At the HSEsol level, a neutral Si vacancy (site 1 of 4) in C3Si2 in R3m (40-atom cell) (remark: doubtful: the moment doesn't fit the electron count, so bands are partly filled on this k-mesh) shows a calculated HOMO-LUMO gap of 0.000 eV, a total magnetization of the cell of 1.5 μB and a maximum local spin moment of 0.139 μB.

At the HSE06 hybrid DFT level, BaSmO(BO3) in P-6m2 (remark: 4f levels left out) shows a calculated min. direct gap of 5.04 eV.

At the PET-OMAD-S (machine-learned potential) level, Ca4SO3 in Pm-3m shows a bulk modulus B0 of 86 GPa.

At the DFT (PBE) level, monoclinic O5TaV in P2_1/m ([010], [001] shear strain component = +1.12%) shows an average distance from each atom to its closest neighbor of 1.796 Å, a shortest O–X distance (X in the first shell) of 1.604 Å and a longest O–X distance (X = first-shell neighbor) of 2.016 Å.

According to DFT (PBEsol), monoclinic CdHg2S4Zn in Pm (superlattice, 2/2 stacking) has a mean separation ⟨d⟩ between cadmium and its 4 closest neighbors of 2.510 Å and a mean separation ⟨d⟩ between zinc and its 4 closest neighbors of 2.365 Å.

According to r2SCAN meta-GGA, orthorhombic B2BaBe2N4 in Amm2 has a mass density of 3.08 g/cm^3 and a cohesive energy (E_coh) of 5.77 eV/atom.

According to PBEsol+DMFT at 600 K with a fixed double counting, paramagnetic, inverse Heusler Fe2NiSi (double counting: fixed, kelvin: 600) has a DMFT spectral gap in the paramagnetic state of 0.0 eV, a largest long-lived local moment along one axis in paramagnetic DMFT of 2.3 μB and a largest DMFT instantaneous local moment m_inst along the spin quantisation axis of 2.61 μB.

At the HSE06 hybrid DFT level, Cs4Ag2Te3 in C2/c shows a calculated min. direct gap of 2.82 eV.

According to isotropic Eliashberg theory in PBEsol, hexagonal Hf2STl in P-6m2 has an isotropic Eliashberg Tc of 0.0 K.

At the r2SCAN meta-GGA level, orthorhombic FeMnS3Tl in C222_1 shows a mass density of 4.84 g/cm^3 and a cohesive energy (E_coh) of 3.84 eV/atom.

At the r2SCAN meta-GGA level, orthorhombic B2LaRu2 in Fddd shows a mass density of 7.97 g/cm^3, a signed distance to the hull of all other phases (positive above) of -64 meV/atom, a cohesive energy (E_coh) of 6.37 eV/atom and a D(EF) of 0.38 per eV per atom.

According to DFT (PBEsol), Al3Pb in Pm-3m (remark: doubtful: the cell and its end members may not have kept one structure) has a ΔE_mix vs. Fm-3m Pb and Fm-3m Al of 285.1 meV/atom.